Calculated properties

* Cl4 Co1 Cu1 Rb1 (#11): r2SCAN+U+rVV10 shifted to the HSE06 gap refractive index n (λ → ∞) 1.75, ε$_{∞}$ 3.08, real refractive index (589 nm) 1.79, long-wavelength Δn 0.110, double refraction for 589 nm light 0.144, Abbe no. 23
* Ba1 Mg1 Mn1 S3 (#63): r2SCAN shifted to the HSE06 gap refractive index n (λ → ∞) 2.25, ε$_{∞}$ 5.07, real refractive index (589 nm) 2.35, long-wavelength Δn 0.041, double refraction for 589 nm light 0.055, Abbe no. 16